We ran r2SCAN on Ti2MoPb [P4/mmm] and found that its rigidity modulus is 57 GPa and its Young modulus is 149 GPa.
When C3H11NO7P2Zn [P-1] is calculated with r²SCAN+rVV10, the rigidity modulus is 13.9 GPa, the Young modulus is 36.1 GPa, the Poisson ratio is 0.30, the mass per unit volume is 2.24 g/cm^3, the B is 29.5 GPa and the universal elastic anisotropy (AU) is 1.5.